Simulation summary

At the DFT (PBEsol) level, tetragonal KCu4S3 in P4/mmm shows a minimum eigenvalue of the electron-phonon resistivity tensor ρe-ph at 300 K of 46.73 μΩ-cm, a maximum-to-minimum directional resistivity ratio of 5.64, an electron-phonon resistivity at 77 K in the Ziman approximation of 11.75 μΩ-cm, a temperature coefficient of resistivity (TCR) due to electron-phonon scattering at 300 K of 0.357 % per K, a Drude scattering time τ at 300 K of 14.8 fs and a PBEsol plasma energy of 2.27 eV.
According to r2SCAN meta-GGA, hexagonal Nb5Si3B in P6_3/mcm has a minimum eigenvalue of the electron-phonon resistivity tensor ρe-ph at 300 K of 34.98 μΩ-cm.
At the DFT (PBEsol) level, cubic Sc3InO in Pm-3m shows a minimum eigenvalue of the electron-phonon resistivity tensor ρe-ph at 300 K of 26.14 μΩ-cm, a maximum-to-minimum directional resistivity ratio of 1.00, an electron-phonon resistivity at 77 K in the Ziman approximation of 2.42 μΩ-cm, a temperature coefficient of resistivity (TCR) due to electron-phonon scattering at 300 K of 0.402 % per K, a Drude scattering time τ at 300 K of 15.4 fs and a PBEsol plasma energy of 3.49 eV.